Computed values

- K1 P1 Se5 Ti1 (C2/m, monoclinic): HSE06 calculated electronic band gap 1.64 eV
- Cs2RbSn2Br7 (I4/mmm): HSE06 calculated electronic band gap 1.34 eV
- delafossite CuInO$_2$: HSE06 calculated electronic band gap 1.72 eV
- tetragonal PbTiO3 (P4mm): PBEsol (remark: doubtful: it relaxed to a cell whose proportions differ from the given one's by over 8%) calculated electronic band gap 1.70 eV